Calculated properties

When ZnF2 (space group Pbcn) (at 300 K) is calculated with r2SCAN meta-GGA, the frequency at 50% cumulative lattice thermal conductivity is 69 1/cm and the frequency at 90% cumulative lattice thermal conductivity is 219 1/cm.
When BiMgRuO6 (space group P-31c) (at 300 K) is calculated with r2SCAN meta-GGA, the frequency at 50% cumulative lattice thermal conductivity is 64 1/cm and the frequency at 90% cumulative lattice thermal conductivity is 141 1/cm.
We ran r²SCAN+U on CaMnSbO6 (space group P-31c, trigonal) (at 300 K) and found that its frequency at 50% cumulative lattice thermal conductivity is 66 1/cm and its frequency at 90% cumulative lattice thermal conductivity is 148 1/cm.
When Ra2MgCl6 (space group P21/c, monoclinic) (at 300 K) is calculated with r²SCAN+rVV10, the frequency at 50% cumulative lattice thermal conductivity is 26 1/cm and the frequency at 90% cumulative lattice thermal conductivity is 169 1/cm.
When VO(OH)2 (space group C2/c) (at 600 K) is calculated with r²SCAN+U+rVV10, the frequency at 50% cumulative lattice thermal conductivity is 115 1/cm and the frequency at 90% cumulative lattice thermal conductivity is 400 1/cm.
When Sr2Ag(PO4)2 (space group C2/m, monoclinic) (at 600 K) is calculated with r2SCAN meta-GGA, the frequency at 50% cumulative lattice thermal conductivity is 52 1/cm and the frequency at 90% cumulative lattice thermal conductivity is 241 1/cm.
We ran r²SCAN+U on Fe2(SeO4)3 (space group R-3) (at 300 K) and found that its frequency at 50% cumulative lattice thermal conductivity is 48 1/cm and its frequency at 90% cumulative lattice thermal conductivity is 204 1/cm.
We ran r2SCAN meta-GGA on BiAlIrO6 (space group P-31c, trigonal) (at 300 K) and found that its frequency at 50% cumulative lattice thermal conductivity is 59 1/cm and its frequency at 90% cumulative lattice thermal conductivity is 252 1/cm.
When KPaAs2 (space group R-3m) (at 600 K) is calculated with r²SCAN+rVV10, the frequency at 50% cumulative lattice thermal conductivity is 62 1/cm and the frequency at 90% cumulative lattice thermal conductivity is 98 1/cm.
When ordered CdSe0.8S0.2 (space group P3m1, trigonal) (at 300 K) is calculated with r²SCAN+rVV10, the frequency at 50% cumulative lattice thermal conductivity is 30 1/cm and the frequency at 90% cumulative lattice thermal conductivity is 73 1/cm.
We ran r²SCAN+rVV10 on K2CuNbS4 (space group Fddd, orthorhombic) (at 300 K) and found that its frequency at 50% cumulative lattice thermal conductivity is 44 1/cm and its frequency at 90% cumulative lattice thermal conductivity is 168 1/cm.
When MgAl2TeS6 (space group C2/c) (at 600 K) is calculated with r2SCAN meta-GGA, the frequency at 50% cumulative lattice thermal conductivity is 42 1/cm and the frequency at 90% cumulative lattice thermal conductivity is 177 1/cm.
When Ba2AgP (space group R-3m, rhombohedral) (at 300 K) is calculated with r²SCAN+rVV10, the frequency at 50% cumulative lattice thermal conductivity is 35 1/cm and the frequency at 90% cumulative lattice thermal conductivity is 82 1/cm.
When monoclinic HfO2 (space group P21/c) (at 300 K) is calculated with r2SCAN meta-GGA, the frequency at 50% cumulative lattice thermal conductivity is 78 1/cm and the frequency at 90% cumulative lattice thermal conductivity is 235 1/cm.
We ran r2SCAN meta-GGA on Sm2OS2 (space group P21/c, monoclinic) (at 600 K) and found that its frequency at 50% cumulative lattice thermal conductivity is 44 1/cm and its frequency at 90% cumulative lattice thermal conductivity is 137 1/cm.
When Cd2GeSiAs4 (space group I-4, tetragonal) (at 300 K) is calculated with r²SCAN+rVV10, the frequency at 50% cumulative lattice thermal conductivity is 30 1/cm and the frequency at 90% cumulative lattice thermal conductivity is 81 1/cm.
When indium phosphate (InPO4) (space group I41/amd, tetragonal) (at 600 K) is calculated with r2SCAN meta-GGA, the frequency at 50% cumulative lattice thermal conductivity is 92 1/cm and the frequency at 90% cumulative lattice thermal conductivity is 306 1/cm.
When ScTaO4 (space group P21/c) (at 300 K) is calculated with r2SCAN meta-GGA, the frequency at 50% cumulative lattice thermal conductivity is 84 1/cm and the frequency at 90% cumulative lattice thermal conductivity is 229 1/cm.
When Sr3LaMnCrO8 (space group Amm2, orthorhombic) (at 300 K) is calculated with r²SCAN+U, the frequency at 50% cumulative lattice thermal conductivity is 65 1/cm and the frequency at 90% cumulative lattice thermal conductivity is 247 1/cm.
When Ba2Zn2SbAsF2 (space group P4mm, tetragonal) (at 300 K) is calculated with r2SCAN meta-GGA (remark: These force constants put the top of the spectrum at 286 cm⁻¹, where frozen waves give 309, so the fit is doubtful), the frequency at 50% cumulative lattice thermal conductivity is 46 1/cm and the frequency at 90% cumulative lattice thermal conductivity is 91 1/cm.
We ran r2SCAN meta-GGA on Ta2Ir2InSb (space group I-42d, tetragonal) (at 300 K) and found that its frequency at 50% cumulative lattice thermal conductivity is 66 1/cm and its frequency at 90% cumulative lattice thermal conductivity is 129 1/cm.
When monoclinic zinc metasilicate pyroxene (at 600 K) is calculated with r2SCAN meta-GGA, the frequency at 50% cumulative lattice thermal conductivity is 111 1/cm and the frequency at 90% cumulative lattice thermal conductivity is 728 1/cm.
We ran r2SCAN meta-GGA on Mg2InPN4 (space group Pmn21, orthorhombic) (at 300 K) and found that its frequency at 50% cumulative lattice thermal conductivity is 60 1/cm and its frequency at 90% cumulative lattice thermal conductivity is 200 1/cm.
We ran r²SCAN+rVV10 on MnSbSe4 (space group C2/m, monoclinic) (at 600 K) and found that its frequency at 50% cumulative lattice thermal conductivity is 48 1/cm and its frequency at 90% cumulative lattice thermal conductivity is 98 1/cm.